Compound & Space group & System & Method & Result \\
\hline
wurtzite gallium mononitride & - & phosphorus-fluorine pair (P_{N}–F_{N}) & r²SCAN & relative energy of the most stable configuration found at 4.5 Å separation (q = +2, closest pair set to zero) 0.11 eV \\
wurtzite aluminium nitride & - & titanium-silicon pair (Ti_{Al}–Si_{Al}) & r²SCAN & relative energy of the most stable configuration found at 4.37 Å separation (q = +2, closest pair set to zero) -0.18 eV \\
theta-aluminum(III) oxide & - & nitrogen-hafnium pair (N_{O}–Hf_{Al}) & r²SCAN & relative energy of the most stable configuration found at 3.5 Å separation (q = 0, closest pair set to zero) 0.46 eV; relative energy of the most stable configuration found at 4.37 Å separation (q = 0, closest pair set to zero) 0.62 eV \\
argutite (germanium(IV) oxide) & - & nitrogen-arsenic pair (N_{O}–As_{Ge}) & r²SCAN & relative energy of the most stable configuration found at 3.35 Å separation (q = 0, closest pair set to zero) 0.59 eV; relative energy of the most stable configuration found at 3.45 Å separation (q = 0, closest pair set to zero) 0.54 eV; relative energy of the most stable configuration found at 3.93 Å separation (q = 0, closest pair set to zero) 0.62 eV; relative energy of the most stable configuration found at 4.33 Å separation (q = 0, closest pair set to zero) 0.50 eV; relative energy of the most stable configuration found at 4.41 Å separation (q = 0, closest pair set to zero) 0.57 eV \\
beta-Si3N4 & P63/m & C on N's site next to Hf on Si's site & r²SCAN & relative energy of the most stable configuration found at 3.11 Å separation (q = -1, closest pair set to zero) -1.04 eV; relative energy of the most stable configuration found at 3.3 Å separation (q = -1, closest pair set to zero) -0.77 eV; relative energy of the most stable configuration found at 3.38 Å separation (q = -1, closest pair set to zero) -0.38 eV; relative energy of the most stable configuration found at 3.58 Å separation (q = -1, closest pair set to zero) -0.30 eV \\
monoclinic zirconium(IV) oxide & P2_1/c & niobium-germanium pair (Nb_{Zr}–Ge_{Zr}) & r²SCAN & relative energy of the most stable configuration found at 4.56 Å separation (q = +1, closest pair set to zero) 0.22 eV \\
fluorite calcium difluoride & - & oxygen-sodium pair (O_{F}–Na_{Ca}) & r²SCAN & relative energy of the most stable configuration found at 4.51 Å separation (q = -2, closest pair set to zero) -0.53 eV \\
diamond-cubic germanium & Fd-3m & silicon-indium pair (Si_{Ge}–In_{Ge}) & r²SCAN & relative energy of the most stable configuration found at 4.01 Å separation (q = -1, closest pair set to zero) -0.04 eV; relative energy of the most stable configuration found at 4.71 Å separation (q = -1, closest pair set to zero) -0.02 eV; relative energy of the most stable configuration found at 5.68 Å separation (q = -1, closest pair set to zero) -0.02 eV \\